Simulation summary

## monoclinic Lu2O2(O2) in C2/m, Cl substituting for O, Wyckoff position 4i (0.4, 0, 0.55)
HSE06 results
(+1/0) CTL above the VBM: 2.45 eV
(+1/0) CTL below the CBM: 3.48 eV
(0/-1) CTL above the VBM: 2.92 eV
(0/-1) CTL below the CBM: 3.01 eV

## tetragonal MgMnGa2 in P4/mmm
r2SCAN + spin-orbit coupling results
magnetic anisotropy energy density: 0.050 MJ/m³
magnetic anisotropy ΔE: 0.020 meV per magnetic atom

## Y6Te3Se2 in R-3m
r2SCAN+rVV10 results
4d-projected local density of states at the Fermi level per eV per yttrium atom: 0.64
5s-projected local density of states at the Fermi level per eV per tellurium atom: 0.008
5p-projected local density of states at the Fermi level per eV per tellurium atom: 0.063
4p-projected local density of states at the Fermi level per eV per selenium atom: 0.065

## cubic BST50 (BaSrTi2O6) in Fm-3m, r2SCAN-optimized structure
r2SCAN with independent particles and HSE06's gap, where absorption reaches 1 per μm results
computed opt. band gap: 3.50 eV
lab value: Ba0.5Sr0.5TiO3 (alloy, Pm-3m): optical gap = 3.2 eV (film, spin-coated at 8000 rpm on Si(100), annealed 850 C, reflectance Tauc plot)